DFT results

r2SCAN+U predicts that SrCrO2 [Amm2] has a magnetic moment of 0.00 μB/formula unit.
r2SCAN+rVV10 predicts that Nb(SeO3)F3 [P3] has a magnetic moment of 0.00 μB/formula unit.